crystal	symmetry	case	method	remark	average nearest-neighbor distance at the 13-coordinate dopant site [Å]
Ti-Ta-Nb-Ru compound Ti2Ta2NbRu5	P4/mmm	substitutional Ag impurity at the Ru site (Ag_Ru) (13-fold site), 1 in 20	r²SCAN	doubtful: the result may have an error that comes from the set-up or the analysis	2.963